Simulation summary

RuAsTe (P2_1/c)
functional: r2SCAN
isochoric specific heat at 298 K: 0.230 J/(g K)

Cd2ZnS3 (Imm2), Cd vacancy
functional: r2SCAN with HSE06 band edges
remark: further charges may be stable
transition level above valence band (-1/-2): 1.18 eV
transition level below conduction band (-1/-2): 1.18 eV